Computed values

When NbO2 in C2/m is calculated with HSE06 with spin–orbit coupling, the Seebeck coefficient at zero doping and T = 300 K is -131 μV/K, the Seebeck coefficient at zero doping and T = 600 K is -130 μV/K and the Seebeck coefficient at zero doping and T = 900 K is -131 μV/K. We ran r2SCAN with spin–orbit coupling on FePSe in No. 14 (remark: The undoped crystal's own electrons and holes change the coefficient by 10 μV/K or more up to 10¹⁹ per cm³ at 900 K, and the second set's often at heavier doping and lower temperature too. Those values, of which some even have their sign reversed, hang on the gap, and on giving electrons and holes the same relaxation time. r2SCAN usually makes a gap too narrow) and found that its undoped Seebeck coefficient along the best-conducting direction at 600 K is -506 μV/K, its undoped Seebeck coefficient along the best-conducting direction at 900 K is -438 μV/K, its Seebeck coeff. (intrinsic, 2nd most conductive direction, 600 K) is 37 μV/K, its Seebeck coeff. (intrinsic, 2nd most conductive direction, 900 K) is -30 μV/K, its thermoelectric power of the undoped crystal along its least conducting principal axis at 600 K is -479 μV/K and its thermoelectric power of the undoped crystal along its least conducting principal axis at 900 K is -332 μV/K. We ran r2SCAN with spin–orbit coupling on SiP$_{2}$Se$_{6}$ in No. 146 (remark: The undoped crystal's own electrons and holes change the coefficient by 10 μV/K or more up to 10¹⁸ per cm³ at 900 K, and the second set's often at heavier doping and lower temperature too. Those values hang on the gap, and on giving electrons and holes the same relaxation time. r2SCAN usually makes a gap too narrow. HSE06 gives these bands a gap of 1.72 eV) and found that its thermoelectric power of the undoped crystal parallel to the a axis at 900 K is -489 μV/K and its intrinsic Seebeck coefficient along the c axis at 900 K is -654 μV/K. We ran r2SCAN with spin–orbit coupling on Cu$_{2}$CdGeTe$_{3}$Se in No. 8 (remark: The undoped crystal's own electrons and holes change the coefficient by 10 μV/K or more up to 10¹⁹ per cm³ at 300 K, up to 10²⁰ at 600 K and up to 10²⁰ at 900 K, and the second set's often at heavier doping and lower temperature too. Those values, of which some even have their sign reversed, hang on the gap, and on giving electrons and holes the same relaxation time. r2SCAN usually makes a gap too narrow. HSE06 gives these bands a gap of 0.52 eV) and found that its undoped Seebeck coefficient along the best-conducting direction at 300 K is 15 μV/K, its undoped Seebeck coefficient along the best-conducting direction at 600 K is -24 μV/K, its undoped Seebeck coefficient along the best-conducting direction at 900 K is -32 μV/K, its Seebeck coeff. (intrinsic, 2nd most conductive direction, 300 K) is -58 μV/K, its Seebeck coeff. (intrinsic, 2nd most conductive direction, 600 K) is -38 μV/K and its Seebeck coeff. (intrinsic, 2nd most conductive direction, 900 K) is -18 μV/K. We ran r2SCAN with spin–orbit coupling on Ag$_{3}$GeF$_{7}$ in No. 8 (remark: The undoped crystal's own electrons and holes change the coefficient by 10 μV/K or more up to 10¹⁹ per cm³ at 900 K, and the second set's often at heavier doping and lower temperature too. Those values hang on the gap, and on giving electrons and holes the same relaxation time. r2SCAN usually makes a gap too narrow. HSE06 gives these bands a gap of 2.51 eV; The holes are so heavy that they may hop rather than move in bands, which the calculation assumes) and found that its undoped Seebeck coefficient along the best-conducting direction at 900 K is -510 μV/K, its Seebeck coeff. (intrinsic, 2nd most conductive direction, 900 K) is -681 μV/K and its thermoelectric power of the undoped crystal along its least conducting principal axis at 900 K is -675 μV/K. When SbSiSe$_{3}$ in No. 148 is calculated with HSE06 with spin–orbit coupling, the Seebeck coefficient at zero doping and T = 600 K is -345 μV/K and the Seebeck coefficient at zero doping and T = 900 K is -177 μV/K. We ran r2SCAN with spin–orbit coupling on TiRhAs in No. 62 (remark: The undoped crystal's own electrons and holes change the coefficient by 10 μV/K or more up to 10²¹ per cm³ at 300 K, up to 10²¹ at 600 K and up to 10²¹ at 900 K, and the second set's often at heavier doping and lower temperature too. Those values hang on the overlap, and on giving electrons and holes the same relaxation time. r2SCAN can close a real gap. HSE06 gives these bands no gap) and found that its Seebeck coefficient at zero doping and T = 300 K is 25 μV/K, its Seebeck coefficient at zero doping and T = 600 K is 16 μV/K and its Seebeck coefficient at zero doping and T = 900 K is 14 μV/K. When Sn$_{5}$SeS$_{4}$ in No. 12 is calculated with HSE06 with spin–orbit coupling, the thermoelectric power of the undoped crystal along its least conducting principal axis at 300 K is -41 μV/K, the thermoelectric power of the undoped crystal along its least conducting principal axis at 600 K is -27 μV/K and the thermoelectric power of the undoped crystal along its least conducting principal axis at 900 K is -17 μV/K. When frohbergite (FeTe$_{2}$) is calculated with r2SCAN with spin–orbit coupling (remark: The undoped crystal's own electrons and holes change the coefficient by 10 μV/K or more up to 10¹⁹ per cm³ at 600 K and up to 10²⁰ at 900 K, and the second set's often at heavier doping and lower temperature too. Those values hang on the gap, and on giving electrons and holes the same relaxation time. r2SCAN usually makes a gap too narrow), the intrinsic Seebeck coefficient along the c axis at 300 K is 550 μV/K, the intrinsic Seebeck coefficient along the c axis at 600 K is 267 μV/K and the intrinsic Seebeck coefficient along the c axis at 900 K is 144 μV/K. We ran HSE06 with spin–orbit coupling on Y2Se3 in Fddd and found that its Seebeck coefficient at zero doping and T = 900 K is -392 μV/K. When AgGa$_{5}$Te$_{8}$ in No. 5 is calculated with HSE06 with spin–orbit coupling, the Seebeck coefficient at zero doping and T = 300 K is -440 μV/K, the Seebeck coefficient at zero doping and T = 600 K is -276 μV/K and the Seebeck coefficient at zero doping and T = 900 K is -205 μV/K. We ran HSE06 with spin–orbit coupling on wurtzstannite copper zinc germanium sulfide and found that its thermoelectric power of the undoped crystal parallel to the a axis at 900 K is -420 μV/K, its b-axis Seebeck coefficient α$_{b}$ (undoped, T = 900 K) is -661 μV/K and its intrinsic Seebeck coefficient along the c axis at 900 K is -666 μV/K. We ran r2SCAN with spin–orbit coupling on BaCuAs in No. 187 (remark: The undoped crystal's own electrons and holes change the coefficient by 10 μV/K or more up to 10¹⁸ per cm³ at 300 K, up to 10¹⁹ at 600 K and up to 10²⁰ at 900 K, and the second set's often at heavier doping and lower temperature too. Those values hang on the gap, and on giving electrons and holes the same relaxation time. r2SCAN usually makes a gap too narrow. HSE06 gives these bands a gap of 0.55 eV) and found that its thermoelectric power of the undoped crystal parallel to the a axis at 300 K is 200 μV/K, its thermoelectric power of the undoped crystal parallel to the a axis at 600 K is 129 μV/K, its thermoelectric power of the undoped crystal parallel to the a axis at 900 K is 107 μV/K, its intrinsic Seebeck coefficient along the c axis at 300 K is -41 μV/K, its intrinsic Seebeck coefficient along the c axis at 600 K is -73 μV/K and its intrinsic Seebeck coefficient along the c axis at 900 K is -102 μV/K. When RhSeF in P3m1 is calculated with r2SCAN with spin–orbit coupling (remark: The undoped crystal's own electrons and holes change the coefficient by 10 μV/K or more up to 10¹⁸ per cm³ at 900 K, and the second set's often at heavier doping and lower temperature too. Those values hang on the gap, and on giving electrons and holes the same relaxation time. r2SCAN usually makes a gap too narrow. HSE06 gives these bands a gap of 1.67 eV), the thermoelectric power of the undoped crystal parallel to the a axis at 600 K is -164 μV/K, the thermoelectric power of the undoped crystal parallel to the a axis at 900 K is -161 μV/K, the intrinsic Seebeck coefficient along the c axis at 600 K is 318 μV/K and the intrinsic Seebeck coefficient along the c axis at 900 K is 130 μV/K. When Li$_{2}$NbO$_{3}$ in No. 12 is calculated with r2SCAN with spin–orbit coupling (remark: The undoped crystal's own electrons and holes change the coefficient by 10 μV/K or more up to 10¹⁸ per cm³ at 600 K and up to 10¹⁹ at 900 K, and the second set's often at heavier doping and lower temperature too. Those values hang on the gap, and on giving electrons and holes the same relaxation time. r2SCAN usually makes a gap too narrow. HSE06 gives these bands a gap of 1.64 eV), the undoped Seebeck coefficient along the best-conducting direction at 600 K is -48 μV/K, the undoped Seebeck coefficient along the best-conducting direction at 900 K is -58 μV/K, the Seebeck coeff. (intrinsic, 2nd most conductive direction, 600 K) is 444 μV/K, the Seebeck coeff. (intrinsic, 2nd most conductive direction, 900 K) is 373 μV/K, the thermoelectric power of the undoped crystal along its least conducting principal axis at 600 K is -526 μV/K and the thermoelectric power of the undoped crystal along its least conducting principal axis at 900 K is -360 μV/K. We ran r2SCAN with spin–orbit coupling on Rb$_{2}$Sn$_{2}$O$_{3}$ in No. 166 and found that its Seebeck coefficient at zero doping and T = 600 K is 283 μV/K and its Seebeck coefficient at zero doping and T = 900 K is 163 μV/K. We ran r2SCAN with spin–orbit coupling on C$_{5}$H$_{4}$Cl$_{2}$Cu$_{3}$N$_{3}$ in No. 11 (remark: The undoped crystal's own electrons and holes change the coefficient by 10 μV/K or more up to 10¹⁸ per cm³ at 600 K and up to 10²⁰ at 900 K, and the second set's often at heavier doping and lower temperature too. Those values, of which some even have their sign reversed, hang on the gap, and on giving electrons and holes the same relaxation time. r2SCAN usually makes a gap too narrow. HSE06 gives these bands a gap of 2.11 eV; The holes are so heavy that they may hop rather than move in bands, which the calculation assumes) and found that its Seebeck coefficient at zero doping and T = 600 K is -606 μV/K and its Seebeck coefficient at zero doping and T = 900 K is -445 μV/K. When Pd5GaAs in P4/mmm is calculated with r2SCAN with spin–orbit coupling (remark: The undoped crystal's own electrons and holes change the coefficient by 10 μV/K or more up to 10²⁰ per cm³ at 300 K, up to 10²¹ at 600 K and up to 10²¹ at 900 K, and the second set's often at heavier doping and lower temperature too. Those values hang on the overlap, and on giving electrons and holes the same relaxation time. r2SCAN can close a real gap), the thermoelectric power of the undoped crystal parallel to the a axis at 300 K is 2 μV/K, the thermoelectric power of the undoped crystal parallel to the a axis at 600 K is 3 μV/K, the thermoelectric power of the undoped crystal parallel to the a axis at 900 K is 5 μV/K, the intrinsic Seebeck coefficient along the c axis at 300 K is 6 μV/K, the intrinsic Seebeck coefficient along the c axis at 600 K is 12 μV/K and the intrinsic Seebeck coefficient along the c axis at 900 K is 17 μV/K. When Ge$_{3}$Te$_{2}$Se in No. 12 is calculated with r2SCAN with spin–orbit coupling (remark: The undoped crystal's own electrons and holes change the coefficient by 10 μV/K or more up to 10¹⁸ per cm³ at 300 K, up to 10¹⁹ at 600 K and up to 10²⁰ at 900 K, and the second set's often at heavier doping and lower temperature too. Those values hang on the gap, and on giving electrons and holes the same relaxation time. r2SCAN usually makes a gap too narrow. HSE06 gives these bands a gap of 0.31 eV), the thermoelectric power of the undoped crystal along its least conducting principal axis at 300 K is 109 μV/K, the thermoelectric power of the undoped crystal along its least conducting principal axis at 600 K is 75 μV/K and the thermoelectric power of the undoped crystal along its least conducting principal axis at 900 K is 58 μV/K. When GeS in No. 11 is calculated with HSE06 with spin–orbit coupling, the undoped Seebeck coefficient along the best-conducting direction at 300 K is -71 μV/K, the undoped Seebeck coefficient along the best-conducting direction at 600 K is -40 μV/K, the undoped Seebeck coefficient along the best-conducting direction at 900 K is -25 μV/K, the Seebeck coeff. (intrinsic, 2nd most conductive direction, 300 K) is -27 μV/K, the Seebeck coeff. (intrinsic, 2nd most conductive direction, 600 K) is -29 μV/K and the Seebeck coeff. (intrinsic, 2nd most conductive direction, 900 K) is -41 μV/K. When InS in P-6m2 is calculated with r2SCAN with spin–orbit coupling, the thermoelectric power of the undoped crystal parallel to the a axis at 900 K is -603 μV/K. When Ba3SrBi2O9 in P-3m1 is calculated with r2SCAN with spin–orbit coupling (remark: The undoped crystal's own electrons and holes change the coefficient by 10 μV/K or more up to 10¹⁸ per cm³ at 600 K and up to 10²⁰ at 900 K, and the second set's often at heavier doping and lower temperature too. Those values, of which some even have their sign reversed, hang on the gap, and on giving electrons and holes the same relaxation time. r2SCAN usually makes a gap too narrow), the thermoelectric power of the undoped crystal parallel to the a axis at 600 K is -429 μV/K, the thermoelectric power of the undoped crystal parallel to the a axis at 900 K is -291 μV/K, the intrinsic Seebeck coefficient along the c axis at 600 K is -418 μV/K and the intrinsic Seebeck coefficient along the c axis at 900 K is -274 μV/K. When TaO$_{2}$ in No. 88 is calculated with HSE06 with spin–orbit coupling, the thermoelectric power of the undoped crystal parallel to the a axis at 600 K is -934 μV/K, the thermoelectric power of the undoped crystal parallel to the a axis at 900 K is -666 μV/K, the intrinsic Seebeck coefficient along the c axis at 600 K is -121 μV/K and the intrinsic Seebeck coefficient along the c axis at 900 K is -125 μV/K. When Sn$_{3}$S$_{4}$ in No. 12 is calculated with HSE06 with spin–orbit coupling, the undoped Seebeck coefficient along the best-conducting direction at 600 K is -274 μV/K, the undoped Seebeck coefficient along the best-conducting direction at 900 K is -227 μV/K, the Seebeck coeff. (intrinsic, 2nd most conductive direction, 600 K) is -221 μV/K, the Seebeck coeff. (intrinsic, 2nd most conductive direction, 900 K) is -121 μV/K, the thermoelectric power of the undoped crystal along its least conducting principal axis at 600 K is -140 μV/K and the thermoelectric power of the undoped crystal along its least conducting principal axis at 900 K is -182 μV/K. We ran r2SCAN with spin–orbit coupling on YBi$_{2}$O$_{4}$Cl in No. 123 and found that its thermoelectric power of the undoped crystal parallel to the a axis at 900 K is -617 μV/K and its intrinsic Seebeck coefficient along the c axis at 900 K is -479 μV/K. We ran r2SCAN with spin–orbit coupling on TlCu$_{3}$Se$_{2}$ in No. 12 (remark: The undoped crystal's own electrons and holes change the coefficient by 10 μV/K or more up to 10¹⁹ per cm³ at 300 K, up to 10²⁰ at 600 K and up to 10²⁰ at 900 K, and the second set's often at heavier doping and lower temperature too. Those values, of which some even have their sign reversed, hang on the gap, and on giving electrons and holes the same relaxation time. r2SCAN usually makes a gap too narrow. HSE06 gives these bands a gap of 0.62 eV) and found that its Seebeck coefficient at zero doping and T = 300 K is -54 μV/K, its Seebeck coefficient at zero doping and T = 600 K is -84 μV/K and its Seebeck coefficient at zero doping and T = 900 K is -90 μV/K. When orthorhombic antiperovskite Sr$_{3}$SiO is calculated with r2SCAN with spin–orbit coupling (remark: The undoped crystal's own electrons and holes change the coefficient by 10 μV/K or more up to 10¹⁸ per cm³ at 600 K and up to 10¹⁹ at 900 K, and the second set's often at heavier doping and lower temperature too. Those values hang on the gap, and on giving electrons and holes the same relaxation time. r2SCAN usually makes a gap too narrow. HSE06 gives these bands a gap of 0.71 eV), the intrinsic Seebeck coefficient along the c axis at 300 K is 203 μV/K, the intrinsic Seebeck coefficient along the c axis at 600 K is 78 μV/K and the intrinsic Seebeck coefficient along the c axis at 900 K is 33 μV/K. We ran r2SCAN with spin–orbit coupling on CaAs2 in P21/m (remark: The undoped crystal's own electrons and holes change the coefficient by 10 μV/K or more up to 10¹⁹ per cm³ at 300 K, up to 10¹⁹ at 600 K and up to 10²⁰ at 900 K, and the second set's often at heavier doping and lower temperature too. Those values, of which some even have their sign reversed, hang on the overlap, and on giving electrons and holes the same relaxation time. r2SCAN can close a real gap) and found that its undoped Seebeck coefficient along the best-conducting direction at 600 K is -67 μV/K, its undoped Seebeck coefficient along the best-conducting direction at 900 K is -89 μV/K, its Seebeck coeff. (intrinsic, 2nd most conductive direction, 600 K) is 66 μV/K and its Seebeck coeff. (intrinsic, 2nd most conductive direction, 900 K) is 60 μV/K. When Ba$_{3}$Co(CN)$_{3}$ in No. 176 is calculated with r2SCAN with spin–orbit coupling (remark: The undoped crystal's own electrons and holes change the coefficient by 10 μV/K or more up to 10¹⁸ per cm³ at 600 K and up to 10¹⁹ at 900 K, and the second set's often at heavier doping and lower temperature too. Those values hang on the gap, and on giving electrons and holes the same relaxation time. r2SCAN usually makes a gap too narrow. HSE06 gives these bands a gap of 1.18 eV), the Seebeck coefficient at zero doping and T = 600 K is -125 μV/K and the Seebeck coefficient at zero doping and T = 900 K is -68 μV/K. We ran r2SCAN with spin–orbit coupling on GeAsSe in No. 52 and found that its Seebeck coefficient at zero doping and T = 900 K is -658 μV/K. We ran r2SCAN with spin–orbit coupling on BiSb$_{3}$Te$_{3}$S$_{3}$ in No. 8 (remark: The undoped crystal's own electrons and holes change the coefficient by 10 μV/K or more up to 10¹⁸ per cm³ at 300 K, up to 10¹⁹ at 600 K and up to 10¹⁹ at 900 K, and the second set's often at heavier doping and lower temperature too. Those values, of which some even have their sign reversed, hang on the gap, and on giving electrons and holes the same relaxation time. r2SCAN usually makes a gap too narrow. HSE06 gives these bands a gap of 0.27 eV) and found that its thermoelectric power of the undoped crystal along its least conducting principal axis at 300 K is 133 μV/K, its thermoelectric power of the undoped crystal along its least conducting principal axis at 600 K is 151 μV/K and its thermoelectric power of the undoped crystal along its least conducting principal axis at 900 K is 177 μV/K. When NbRhSi in No. 62 is calculated with r2SCAN with spin–orbit coupling (remark: The undoped crystal's own electrons and holes change the coefficient by 10 μV/K or more up to 10²¹ per cm³ at 300 K, up to 10²¹ at 600 K and up to 10²¹ at 900 K, and the second set's often at heavier doping and lower temperature too. Those values hang on the overlap, and on giving electrons and holes the same relaxation time. HSE06 gives these bands no gap), the thermoelectric power of the undoped crystal parallel to the a axis at 300 K is 15 μV/K, the thermoelectric power of the undoped crystal parallel to the a axis at 600 K is 18 μV/K, the thermoelectric power of the undoped crystal parallel to the a axis at 900 K is 15 μV/K, the b-axis Seebeck coefficient α$_{b}$ (undoped, T = 300 K) is 9 μV/K, the b-axis Seebeck coefficient α$_{b}$ (undoped, T = 600 K) is 6 μV/K and the b-axis Seebeck coefficient α$_{b}$ (undoped, T = 900 K) is 3 μV/K.